Computed values

| Compound | Symmetry | System | Theory | Result | expt. |
|---|---|---|---|---|---|
| cubic ScPd2Ga | Fm-3m | - | DFT-PBEsol | lowest q = 0 optical phonon frequency ν_opt (minus sign if imaginary) 97.90 cm⁻¹; average linear thermal expansion coefficient at 300 K 14.95 ppm/°C; mean Gruneisen parameter ⟨γ⟩ (300 K) 2.543; CP(T = 300 K) 100.20 J/(mol K); entropy S at T = 298.15 K 155.80 J/(mol K) | - |
| ScTiMo2C4 | P-3m1 | at: M | r2SCAN, harmonic, at constant volume | harmonic heat capacity at 298 K by r2SCAN 141.6 J/(mol K) | - |
| chalcopyrite CuGaTe2 | I-42d | - | PET-OMAD-S (machine-learned potential) | lowest q = 0 optical phonon frequency ν_opt (minus sign if imaginary) 50.01 cm⁻¹; average linear thermal expansion coefficient at 300 K 8.458 ppm/°C; mean Gruneisen parameter ⟨γ⟩ (300 K) 0.912; CP(T = 300 K) 96.60 J/(mol K); entropy S at T = 298.15 K 164.08 J/(mol K) | linear thermal expansion coefficient 6.9 10⁻⁶/K |
| CdTe | - | - | DFT (LDA) | average linear thermal expansion coefficient at 300 K 4.398 ppm/°C; mean Gruneisen parameter ⟨γ⟩ (300 K) 0.503; CP(T = 300 K) 48.68 J/(mol K); entropy S at T = 298.15 K 92.96 J/(mol K) | linear thermal expansion coefficient 5.1 10⁻⁶/K (zincblende, 300 K), Grüneisen parameter 0.52 (high-temperature value, thermal expansion), heat capacity 49.2 J/(mol K) (cubic, 300 K), standard entropy 100.4 J/(mol K) (298 K) |
| Zr3TiN4 | Pm-3m | - | PET-OMAD-S (machine-learned potential) | average linear thermal expansion coefficient at 300 K 6.872 ppm/°C; mean Gruneisen parameter ⟨γ⟩ (300 K) 1.722; CP(T = 300 K) 157.68 J/(mol K); entropy S at T = 298.15 K 149.68 J/(mol K) | - |
| Co2HfSi2 | I4/mmm | - | PET-OMAD-S (machine-learned potential) | average linear thermal expansion coefficient at 300 K 8.353 ppm/°C; mean Gruneisen parameter ⟨γ⟩ (300 K) 1.740; CP(T = 300 K) 107.50 J/(mol K); entropy S at T = 298.15 K 120.45 J/(mol K) | - |
| B3 BeSe | - | - | DFT (LDA) | average linear thermal expansion coefficient at 300 K 6.511 ppm/°C; mean Gruneisen parameter ⟨γ⟩ (300 K) 0.836; CP(T = 300 K) 39.10 J/(mol K); entropy S at T = 298.15 K 42.46 J/(mol K) | - |
| WNiB2 | Pmma | - | r2SCAN, harmonic | DFT (r2SCAN) vibrational entropy at T = 298 K 76.0 J/(mol K); minimum r2SCAN phonon frequency at cell-doubling zone-boundary points (negative if imaginary) 28 cm⁻¹; r2SCAN wavenumber of the highest optical mode at Γ excluding the non-analytical term 772 cm⁻¹; average phonon frequency (r2SCAN) 374 cm⁻¹; phonon zero-point energy computed with the r2SCAN functional 69.5 meV/atom; largest imaginary phonon frequency (r2SCAN, given as negative, 0 if none) 0 cm⁻¹ | - |
| cubic YPdSb | F-43m | - | r2SCAN+rVV10, harmonic | DFT (r2SCAN) vibrational entropy at T = 298 K 112.8 J/(mol K); minimum r2SCAN phonon frequency at cell-doubling zone-boundary points (negative if imaginary) 78 cm⁻¹; r2SCAN wavenumber of the highest optical mode at Γ excluding the non-analytical term 178 cm⁻¹; average phonon frequency (r2SCAN) 135 cm⁻¹; phonon zero-point energy computed with the r2SCAN functional 25.0 meV/atom; first phonon band gap edge ratio from r2SCAN (upper/lower, 1 when there is no gap) 1.11 | - |
| tetragonal BaHoCu2O5 | P4/mmm | - | PBEsol, harmonic, at constant volume | harmonic Cv(298 K) from PBEsol 189.9 J/(mol K) | - |
| monoclinic Ni5Sb | C2/m | double counting: fixed, kelvin: 600 | PBEsol+DMFT at 600 K with a fixed double counting | percentage of magnetic-ion-derived states at the poorer edge of the DMFT gap Eg, reported as 0 if Eg is zero or set by a wide band 0.0 %; electronic heat capacity coefficient by DMFT 21.6 mJ/(mol K²) | - |
| Zr3Ta5V16 | P-43m | - | PBEsol, harmonic | edge ratio ν_high/ν_low of the lowest-frequency vibrational band gap calculated with PBEsol (1 if no gap opens) 1; E_ZPE from PBEsol phonons 32.8 meV/atom; vibrational contribution to the entropy at T = 298 K from DFT-PBEsol 766 J/(mol K) | - |
| GaAlAs2 | P-4m2 | - | DFT-PBEsol | lowest q = 0 optical phonon frequency ν_opt (minus sign if imaginary) 70.98 cm⁻¹; average linear thermal expansion coefficient at 300 K 5.055 ppm/°C; mean Gruneisen parameter ⟨γ⟩ (300 K) 0.649; CP(T = 300 K) 90.92 J/(mol K); entropy S at T = 298.15 K 121.52 J/(mol K) | - |
| monoclinic BiMoI4Br2 | C2 | temperature: 300 | PET-OMat, anharmonic (SCPH), at 300 K, on a structure that the potential relaxed and DFT didn't | volume at 300 K from SCPH with a machine-learned potential 55.93 Å³ per atom; vibrational entropy at 300 K from SCPH with a machine-learning potential 409.6 J/(mol K) | - |
| orthorhombic Cu6P2S | Immm | - | PBEsol, quasi-harmonic to first order, at constant pressure, with the electrons' part, if any | isobaric heat capacity Cp at 300 K (PBEsol) 221.4 J/(mol K) | - |
| tetragonal CdZn2Se3 | I-4m2 | - | DFT-PBEsol | lowest q = 0 optical phonon frequency ν_opt (minus sign if imaginary) 47.67 cm⁻¹; average linear thermal expansion coefficient at 300 K 6.383 ppm/°C; mean Gruneisen parameter ⟨γ⟩ (300 K) 0.705; CP(T = 300 K) 143.46 J/(mol K); entropy S at T = 298.15 K 231.66 J/(mol K) | - |